Computed values

[r²SCAN] LaNb3Ga2B4 (lanthanum niobium gallium boride) (P2/c, monoclinic), ISPIN = 1: formation energy per atom = -0.79 eV atom⁻¹
[r2SCAN+rVV10] 1T-HfTe2 (P-3m1), at 300 K: cubic-to-harmonic force ratio in percent at classical thermal displacements = 18, percent 4-phonon contribution to τ⁻¹ of heat-carrying phonons = 6, tunnelling contribution as a percentage of thermal conductivity = 1
[LDA] Ba2SrIrO6 (barium strontium iridium oxide) (Fm-3m, cubic): magnetic moment = 0.23 μ_B/atom
[HSE06] Ba3IrO6 (barium iridium oxide) (C2/m, monoclinic), (010)-plane biaxial strain: +2.4%, cell clamped out of plane: calculated bandgap = 1.68 eV